DFT results

trigonal PtSe2(0001) on an orthorhombic Zn2SnO4(001) [spinel (100)] substrate / r²SCAN+rVV10 / minimum interfacial distance 2.44 Å
Pm-3m LaSn3(111) on R-3m Bi2GeTe4(0001) / r²SCAN+rVV10 / minimum interfacial distance 3.31 Å
tetragonal NbAs(001) on a tetragonal Ir3Si(001) substrate / r²SCAN+rVV10 / minimum interfacial distance 2.59 Å / work function difference (film minus the substrate) -0.95 eV
WC-type MoP(10-10) on a cubic GaN(100) substrate / r²SCAN+rVV10 / minimum interfacial distance 1.62 Å / interface dipole potential step ΔV -1.45 eV
orthorhombic TiSi(001) on a rhombohedral CsICl2(01-12) substrate / r²SCAN+rVV10 / minimum interfacial distance 2.49 Å / interface dipole potential step ΔV -2.26 eV
P-31m Ta2N(10-10) on P42/nmc ZrO2(100), fit 2 / r²SCAN+rVV10 / minimum interfacial distance 1.95 Å / interface dipole potential step ΔV 1.38 eV
P63/mmc Zn(0001) on R-3m KLaTe2(0001) / r²SCAN+rVV10 / minimum interfacial distance 3.17 Å / interface dipole potential step ΔV 1.57 eV
zinc-blende AlSb(110) on a tetragonal PbTiO3(210) substrate / r²SCAN+rVV10 / minimum interfacial distance 1.76 Å / interface dipole potential step ΔV 0.879 eV
B2 ErMg(110) on an orthorhombic Ag2BaSnS4(100) substrate / r²SCAN+rVV10 / minimum interfacial distance 2.48 Å / interface dipole potential step ΔV -0.599 eV
orthorhombic PtSi(100) on a tetragonal Zr3GeO8(101) substrate / r²SCAN+rVV10 / minimum interfacial distance 1.65 Å / interface dipole potential step ΔV 1.09 eV
rhombohedral Ni3S2(10-11) on a hexagonal CaP(10-10) substrate / r²SCAN+rVV10 / minimum interfacial distance 2.20 Å / interface dipole potential step ΔV 1.62 eV
P213 FeSi(110) on Pn-3m Cu2O(110) / r²SCAN+rVV10 / minimum interfacial distance 1.71 Å
hexagonal YB2(11-20) on a trigonal ThCu2P2(10-11) substrate / r²SCAN+rVV10 / minimum interfacial distance 2.01 Å / interface dipole potential step ΔV -0.546 eV
monoclinic ZrTe3(001) on a tetragonal InGaAs2(100) [zincblende (110)] substrate / r²SCAN+rVV10 / minimum interfacial distance 3.26 Å / interface dipole potential step ΔV -0.113 eV
δ-Ni2Si(001) on a trigonal SnSe2(0001) substrate / r²SCAN+rVV10 / minimum interfacial distance 2.34 Å / interface dipole potential step ΔV -0.821 eV
hexagonal AuSn(10-10) on a monoclinic La2Si2O7(001) substrate / r²SCAN+rVV10 / minimum interfacial distance 2.09 Å / interface dipole potential step ΔV 0.38 eV
R-3m Y2C(10-14) on Fm-3m CdO(100) / r²SCAN+rVV10 / minimum interfacial distance 2.16 Å / interface dipole potential step ΔV -0.524 eV
P63/mmc Co(10-11) on Pmc21 AlGaN2(010) [wurtzite (10-10)] / r²SCAN+rVV10 / minimum interfacial distance 2.09 Å / interface dipole potential step ΔV 0.169 eV
Fm-3m Pd(111) on P-3m1 CaZn2P2(0001) / r²SCAN+rVV10 / minimum interfacial distance 2.41 Å / interface dipole potential step ΔV 1.25 eV
fcc Cu(100) on a cubic LaAlO3(100) substrate / r²SCAN+rVV10 / minimum interfacial distance 2.12 Å / interface dipole potential step ΔV 1.62 eV
P21/m In6S7(001) on P3121 GeO2(10-11) / r²SCAN+rVV10 / minimum interfacial distance 2.09 Å
fcc Au(111) on a monoclinic YTaO4(010) substrate / r²SCAN+rVV10 / minimum interfacial distance 2.57 Å / interface dipole potential step ΔV 0.475 eV
Fm-3m Pd(111) on Fm-3m K2Te(111) / r²SCAN+rVV10 / minimum interfacial distance 2.56 Å / interface dipole potential step ΔV 3.70 eV
tetragonal Hf3Si2(111) on a rhombohedral RbTbS2(10-11) substrate / r²SCAN+rVV10 / minimum interfacial distance 2.61 Å / interface dipole potential step ΔV 1.99 eV
tetragonal MgF2(100) on a trigonal SiO2(10-11) substrate, coincidence cell 3 / r²SCAN+rVV10 / minimum interfacial distance 1.61 Å
hexagonal NbAu2(11-20) on a cubic PbS(100) substrate / r²SCAN+rVV10 / minimum interfacial distance 2.39 Å / interface dipole potential step ΔV 0.80 eV
tetragonal MnIr(112) on an orthorhombic Ta3N5(001) substrate / r²SCAN+rVV10 / minimum interfacial distance 2.03 Å / interface dipole potential step ΔV 0.637 eV
Pm-3m ScRh3(100) on P-3m1 La2O3(0001) / r²SCAN+rVV10 / minimum interfacial distance 2.09 Å / interface dipole potential step ΔV 1.77 eV
WC-type MoP(10-10) on an orthorhombic Ag3PS4(010) substrate / r²SCAN+rVV10 / minimum interfacial distance 2.28 Å / interface dipole potential step ΔV 0.499 eV
B20 PdGa(110) on a chalcopyrite CuInTe2(110) substrate / r²SCAN+rVV10 / minimum interfacial distance 2.41 Å / interface dipole potential step ΔV 0.09 eV
L10 NbIr(101) on an orthorhombic Ta3N5(110) substrate / r²SCAN+rVV10 / minimum interfacial distance 2.06 Å / interface dipole potential step ΔV 0.15 eV
delafossite PtCoO2(0001) on a trigonal MgO2H2(0001) substrate, coincidence cell 2 / r²SCAN+rVV10 / minimum interfacial distance 1.84 Å / interface dipole potential step ΔV 3.38 eV